Simulation summary

- Ir5RhAl6 (Cmmm, orthorhombic), (010)-oriented surface, t_film = 12.7 Å: PBEsol+DMFT largest lasting moment of a d shell in the paramagnet 0.062 μB, largest instantaneous moment of a d shell 1.115 μB, mass enhancement of the quasiparticles 1.015